Calculated properties

MgB4 (magnesium boride) [Pnma, No. 62] / r2SCAN meta-GGA / theoretical band gap: 0.45 eV